First-principles data

We ran r²SCAN on a (221)-oriented surface of cubic Mn3IrSi (manganese iridium silicide) (P213) and found that its specific surface energy is 1.84 J/m^2.